HfZrCrN₃ (space group P3m1) by BLYP → total magnetic moment 0.00 μB/formula unit
MoGaAl (space group P3₂12) by r2SCAN → total magnetic moment 0.00 μB/formula unit
SnMn₃O₇ (space group P2₁/m) by PBE+U (remark: another spin order may be lower) → total magnetic moment 10.32 μB/formula unit
TaNbRuCo3 (space group R3m) by LDA → total magnetic moment 0.00 μB/formula unit
Ta3CuAl2C (space group Fd-3m) by r2SCAN → total magnetic moment 0.00 μB/formula unit
Ca₃WO₆ (space group P2₁/c) by r2SCANh → total magnetic moment 0.00 μB/formula unit
TiIrSb (space group P4/nmm) by r2SCAN → total magnetic moment 0.00 μB/formula unit
NaLi₄ (space group R-3m) by LDA → total magnetic moment 0.00 μB/formula unit